{"formula": "La6Bi3PS2", "sg": "C2/m", "xc": "r2SCAN", "mean bond length between the S site and its 6 nearest neighbours [Å]": 3.069}